CrNi9Zn2 (P4/mmm) / r²SCAN (remark: metallic, and in good metals electrons carry most of the heat) / bulk-to-shear modulus ratio: 2.07 / longitudinal speed of sound: 5.97 km s⁻¹ / shear wave velocity: 3.24 km s⁻¹ / average sound velocity: 3.61 km s⁻¹ / Debye temperature (ΘD): 484 K / minimal lattice thermal conductivity (k_min): 1.4 W/m-K
YAgSSe (R-3m) / r²SCAN (remark: without LO-TO splitting) / highest-frequency Γ mode without LO–TO splitting: 297 cm-1
film of CaO2(001) on SrS(100) / r2SCAN+rVV10 with HSE06 band edges / hole barrier from CaO2 into SrS: -1.51 eV
Pd6MnNiS8 (P2/m), +1% uniaxial strain along [100], other dimensions held / PBEsol+DMFT / largest screened d-shell local moment in the paramagnetic phase: 4.130 μB / largest instantaneous d-shell moment m_inst: 4.222 μB
HfGeO4 (I-4m2) / HSE / calculated minimum direct energy gap: 5.261 eV
ordered Mg0.5Zn0.5Se0.5S0.5 (R3m), hydrogen interstitial, at the chemical potential limit most favorable to the defect / r2SCAN with HSE06 band edges / defect formation enthalpy with the Fermi energy at midgap: 2.01 eV
La3Rh2Ga9 (Immm) / r²SCAN / formation energy: -0.72 eV/atom
CdIn2NpCl8 (P2/m) / r2SCAN+rVV10 / energy above hull (E_hull): 145 meV per atom / energy of cohesion: 3.39 eV/atom / ρ: 3.94 g/cm3 / spin-orbit-corrected formation energy per atom: -1.552 eV/atom
Fe2Zn (P-3m1) / GGA-PBEsol / EPC constant λ for minority-spin electrons: 0.15 / minority-spin transport electron-phonon coupling constant: 0.14
Eu3B8O16 (P-1) / r²SCAN / average volume per atom: 9.3 Å³/atom
FePtPdNi5 (P4/mmm) / GGA-PBEsol / formation energy: -0.03 eV/atom
Mn2IrN(11-20) surface (P-6m2), thickness t = 6.6 Å / GGA-PBEsol (remark: doubtful) / E_surf: 3.26 J/m2
crystalline HfN on amorphous Al2O3 with 7 O/nm² between them / r²SCAN (remark: a learned potential made the glass; this method failed its lab check) / gate electrode EWF: 4.518 eV
La2Cu15Ag2 (R-3m) / r²SCAN / EFG Vzz (La): 3.67 ×10²¹ V/m² / asymmetry parameter η of the La EFG tensor: 0.00 / La quadrupolar coupling magnitude: 18.3 MHz / max. NQR freq. (La): 3.92 MHz / EFG Vzz (Ag): 6.48 ×10²¹ V/m² / asymmetry parameter η of the Ag EFG tensor: 0.00
Sr2In3PaSe6 (C2/m) / HSE / calculated bandgap: 1.71 eV
BaCuAsF (P4/nmm) / HSE / calculated bandgap: 0.00 eV
KPd2F5 (Pnma), at 300 K / r²SCAN / 50% quantile of the κL-weighted phonon frequency distribution for a 100 nm grain size: 43 cm-1 / 90% quantile of the κL-weighted phonon frequency distribution for a 100 nm grain size: 308 cm-1
SrNi5As3 (Cmcm) / r²SCAN / formation energy: -0.55 eV/atom
MnCr2Te6 (C2/m) / r2SCAN+rVV10 / 3d orbital population per Mn atom (occupied states): 5.5 / centre of gravity of the occupied Mn 3d states with respect to the Fermi energy: -3.26 eV / 3d orbital population per Cr atom (occupied states): 4.9 / centre of gravity of the occupied Cr 3d states with respect to the Fermi energy: -1.90 eV / 5s orbital population per Te atom (occupied states): 1.9 / centre of gravity of the occupied Te 5s states with respect to the Fermi energy: -11.02 eV
CoIr3 (I4/mmm) / r²SCAN / formation energy: 0.00 eV/atom
Ca3Au2Ge3 (Cmcm) / r²SCAN / bare Drude plasma energy: 3.32 eV / lowest bare plasma energy over all polarisations: 2.56 eV / lowest-energy plasmon: 13.18 eV / solar-weighted absorptance of an optically thick sample: 52 % / T_vis of a 10 nm film: 25 % / hyperbolic bandwidth: 0.00 eV
W4Mo4Cr (Fmmm), (010) surface, 9.3 Å film / GGA-PBEsol (remark: doubtful) / N(E) within ~0.2 eV of EF: 0.686 states/eV per atom
Ag3AuIn3O8 (P-1) / r²SCAN / shortest Au–O distance: 2.02 Å / shortest Ag–O distance: 2.04 Å / shortest In–O distance: 2.13 Å
BaPd2Sb2 (I4/mmm), 121Sb Mössbauer spectrum / r2SCAN+rVV10 / antimony isomer shift referenced to InSb: 0.55 mm/s / Sb quadrupole coupling constant: -9.45 mm/s / EFG Vzz (Sb): 21.5 ×10²¹ V/m² / asymmetry parameter η of the Sb EFG tensor: 0.00
ordered Sn0.5Ge0.5S2 (P-42c) / GGA-PBEsol / ρ: 3.572 g/cm3 / ⟨dNN⟩: 2.261 Å / c-axis lattice parameter: 9.374 Å / ⟨dNN⟩ (S site, 2-fold coordination): 2.327 Å
Mg2OSe(100) surface (Pmmn), Mg2OSe-terminated, with Mg2OSe beneath / r²SCAN / E_surf: 1.03 J/m2
Sr6PtAg5 (Cmmm) / r²SCAN / hyperbolic bandwidth: 0.00 eV / average interband dielectric loss factor ε″ over the 800–2500 nm band: 4.6
K2PtCl4 (P4/mmm), hole-type charge carriers / r2SCAN+SOC / Seebeck coefficient at 600 K and a carrier concentration of 1e+18 cm⁻³: 777 μV/K / Seebeck coefficient at 600 K and a carrier concentration of 1e+19 cm⁻³: 578 μV/K / Seebeck coefficient at 600 K and a carrier concentration of 1e+20 cm⁻³: 380 μV/K / Seebeck coefficient at 600 K and a carrier concentration of 1e+21 cm⁻³: 178 μV/K
Li8PbO6 (R-3), magnesium replacing lithium, Wyckoff 6c, x = 0, y = 0, z = 0.35, in the chemical potential limit that most favors the defect / r2SCAN with HSE06 band edges (remark: further charges may be stable) / defect formation enthalpy with the Fermi energy at midgap: 0.17 eV
BaAg2PdF6 (C2/m), oxygen replacing fluorine, 8j site at (0.08, 0.26, 0.37) / r2SCAN with HSE06 band edges / E_ZPL (hole capture, initial charge -1): 1.78 eV
MgNbVO2F8 (Cm), +1.2% strain applied along the [100] axis / HSE06+D3(BJ) / average volume per atom: 14.9 Å³/atom
Ca8Mg2Al (Imm2) / r²SCAN / ⟨V_Bader⟩(Ca): 21.1 Å3 / ⟨V_Bader⟩(Mg): 77.1 Å3 / ⟨V_Bader⟩(Al): 69.0 Å3